Calculated properties

Within r2SCAN+rVV10, rhombohedral antimony triselenide (space group R-3m) (no spin) is found to have a density of 5.87 g/cm³ and a cohesive energy of 3.01 eV/atom. As measured, Sb2Se3 (Pnma) has a cohesive energy of 2.82 eV per atom (heats of formation). As measured, Sb2Se3 (orthorhombic, Pnma) has a density of 5.81 g/cm³ (298 K).

InZr2S4 (space group P2/m) was studied in r2SCAN+rVV10, where its formation energy equals -1.51 eV/atom.

Within r2SCAN shifted to the HSE06 gap, orthorhombic Sr2MgN2 (space group Ibam) is found to have a refractive index at 589 nm (along a) of 2.53, a refractive index at 589 nm (along b) of 2.43 and a refractive index at 589 nm (along c) of 2.73.

rhombohedral TlBe2CrF8 (space group R-3) was studied in r2SCAN+U shifted to the HSE06 gap, where its refractive index at long wavelengths equals 1.54, its electronic permittivity equals 2.38, its refractive index at 589 nm equals 1.56, its birefringence at long wavelengths equals 0.002, its birefringence at 589 nm equals 0.002 and its Abbe number equals 49.

Within DFT-r2SCAN, hexagonal ordered W0.25Mo0.75S2 (space group P-6m2) (remark: signs depend on the cell's orientation) is found to have a second-harmonic coefficient (d22) of -5.04 pm/V.

Ge substituting for Ga in La5Ru3Ga2 (space group I213) (1 in 8) was studied in DFT-PBEsol, where its substitution energy equals -0.37 eV.

hexagonal tin(II) telluride (space group P6_3/mmc) was studied in r2SCAN+rVV10, where its interband ε2 (0.5 eV) equals 0.83, its interband ε2 (0.75 eV) equals 0.59, its interband ε2 (1 eV) equals 8.1, its interband ε2 (1.25 eV) equals 19, its interband ε2 (1.5 eV) equals 24 and its interband ε2 (2 eV) equals 40.

Within DFT-r2SCAN, orthorhombic MgScRhO4 (space group Imma) (at 300 K) is found to have a median free path (heat carriers) of 170 nm, a median speed (heat carriers) of 3.5 km/s and a median lifetime (heat carriers) of 43 ps.

SnPtS2Se2 (space group C2/m) (-1.6% uniaxial strain along [001]) was studied in r2SCAN+D3(BJ), where its lowest optical phonon at the zone centre (negative if imaginary) equals 87.43 cm⁻¹.

orthorhombic BaSrSn (space group Pnma) (at 300 K) was studied in DFT-r2SCAN, where its frequency below which heat is carried (50%) equals 32 cm-1 and its frequency below which heat is carried (90%) equals 79 cm-1.

Within DFT-r2SCAN, orthorhombic Ho2Al (100) (space group Pnma) (outermost layer Ho, subsurface Al and, on the other side, outermost layer Ho, subsurface Ho) is found to have a mean surface energy of 1.27 J/m² and a mean tensile surface stress averaged over directions of 1.1 N/m.

orthorhombic CsLi2Cl3 (space group Pbcn) was studied in r2SCAN+rVV10, where its rms displacement along one axis at 0 K (Cs) equals 0.053 Å, its rms displacement along one axis at 0 K (Li) equals 0.092 Å and its rms displacement along one axis at 0 K (Cl) equals 0.069 Å.

hexagonal MgNi3Sn2 (space group P6/mmm) was studied in DFT-r2SCAN, where its unscreened plasma energy of free electrons equals 4.62 eV, its least unscreened plasma energy over polarisations equals 3.51 eV, its lowest plasmon equals 15.22 eV, its plasmonic quality −ε1/ε2 at 633 nm equals 0.28, its sunlight absorbed by an opaque piece equals 43 % and its daylight through a 10 nm film equals 36 %.

The 99Ru Mössbauer spectrum of tetragonal Cs3RuCl7 (space group P4/mbm) was studied in r2SCAN+rVV10, where its isomer shift against Ru metal (Ru) equals -0.37 mm/s, its quadrupole coupling (Ru) equals 1.73 mm/s, its field gradient Vzz (Ru) equals 22.3 ×10²¹ V/m² and its field gradient's asymmetry (Ru) equals 0.05.

Within DFT-r2SCAN, hexagonal Mg2Ni3P (space group P6_3/mmc) is found to have an elastic constant (C11) of 255 GPa, an elastic constant (C12) of 77.6 GPa, an elastic constant (C13) of 74.4 GPa, an elastic constant (C33) of 314 GPa and an elastic constant (C44) of 73.3 GPa.

Within r2SCAN+rVV10 and r2SCAN, cubic Zn3BeTe4 (space group P-43m) is found to have a hole Frohlich coupling of 0.498, a hole polaron binding of 14 meV, a hole polaron mass of 0.60 m_e and a mean longitudinal polar phonon of 29 meV.

RuAl(110) on a Ti-terminated 211 MAX-type Ti2SC(0001) substrate was studied in r2SCAN+rVV10, where its work of separation equals 4.65 J/m², its work of adhesion (at most twice the metal's surface energy) equals 4.65 J/m², its contact angle equals 44.0 degrees and its spacing equals 2.29 Å.

Within r2SCAN+rVV10 with dielectric-dependent hybrid r2SCAN band edges, AlInP2(100) [zincblende (110)] grown on Ge(110) (remark: not checked against measurements) is found to have a valence offset (film less substrate) of -1.40 eV and a conduction offset (film less substrate) of 0.36 eV.

Within DFT-r2SCAN, a dilute O_N center in cubic ordered Hf0.125Ti0.875N (space group Fm-3m) is found to have a heat of solution at saturation of 0.57 eV and a change of volume of 1.2 Å³ per solute atom.

C11H8Br2 (space group P-1) was studied in r2SCAN+rVV10, where its mean Bader charge (C) equals -0.02 e, its mean Bader charge (H) equals 0.07 e and its mean Bader charge (Br) equals -0.14 e.

The inner-shell 3d5/2 electrons of Y atoms in Pu2C3-type yttrium sesquicarbide was studied in DFT-HSE06, where its binding energy from the Fermi level equals 154.75 eV.

tetragonal Fr3ScF6 (space group I4/m) was studied in DFT-PBEsol, where its static dielectric constant equals 11.1.

monoclinic Ba2AgAuO4 (space group C2/m) (+2.25% shear strain between [100] and [001]) was studied in DFT-HSE06 (remark: without LO-TO splitting), where its highest zone-center phonon frequency equals 574 cm-1.

Within DFT-HSE06, a random mixed crystal of MgxZn1−xTe (x = 0.114) (space group P6_3mc) is found to have a calculated band gap with spin-orbit coupling of 2.13 eV and a calculated gap bowing of 0.62 eV.

Y2TaS5 (space group P-1) was studied in r2SCAN+rVV10, where its density equals 4.61 g/cm³, its energy above competing phases equals 51 meV/atom and its cohesive energy equals 5.97 eV/atom.

Within DFT-r2SCAN, orthorhombic Y3Rh2Ga9 (space group Immm) is found to have a bulk modulus of 108 GPa.

Within DFT-r2SCAN, tetragonal CaSc4In5 (space group P4/mmm) is found to have a magnetisation of 0.032 T and a spin polarisation at Fermi level of 13 %.

tetragonal ZrInAl (space group I4_1/amd) was studied in rev-vdW-DF2, where its calculated band gap equals 0.00 eV.

Holes in BaAl2Si2O8 (space group P-3) was studied in HSE06+SOC (remark: The holes are so heavy that they may hop rather than move in bands, which the calculation assumes), where its Seebeck coefficient at 900 K (doping 1e+18 per cm³) equals 898 μV/K, its Seebeck coefficient at 900 K (doping 1e+19 per cm³) equals 700 μV/K, its Seebeck coefficient at 900 K (doping 1e+20 per cm³) equals 502 μV/K and its Seebeck coefficient at 900 K (doping 1e+21 per cm³) equals 304 μV/K.

A K_Er center in rhombohedral KErO2 (space group R-3m) was studied in DD-RSH-CAM (remark: further charges may be stable; 4f levels left out), where its transition level above valence band (-1/-2) equals 2.75 eV and its transition level below conduction band (-1/-2) equals 4.59 eV.

orthorhombic La2Au3In (space group Fmmm) was studied in DFT-r2SCAN, where its field gradient Vzz (In) equals 21.3 ×10²¹ V/m², its field gradient's asymmetry (In) equals 0.12, its quadrupole coupling size (In) equals 398 MHz and its highest NQR line (In) equals 66.3 MHz.

hexagonal Hf6CuAl2 (space group P-62m) was studied in DFT-r2SCAN, where its permittivity at 633 nm (ε1) equals 4.0 and its permittivity at 633 nm (ε2) equals 26.